Computed values

According to DFT (PBE), cubic Cs2AgSbCl6 (at 6 GPa) has a calculated smallest direct gap of 2.275 eV. According to DFT (PBEsol), cubic Laves phase TaBe2 has a density of states within about 0.2 eV of the Fermi level of 0.645 states/eV per atom, a Drude plasma energy (mean over directions) of 3.212 eV and a resistivity times mean free path, ρλ (mean over directions) of 16.25 10⁻¹⁶ Ω m². As measured, KNbO3 (Amm2) has an electronic permittivity of 4.5 (single crystal, at 1060 nm, square of refractive index at 1.06 um). According to DFT (PBE), orthorhombic KNbO3 has a mean electronic relative permittivity of 5.137. According to r2SCAN meta-GGA, Gd2OsGe (space group Amm2) has a density of 10.48 g/cm³, an energy above competing phases of 174 meV/atom, a cohesive energy of 5.49 eV/atom and a states at Fermi level of 0.55 per eV per atom.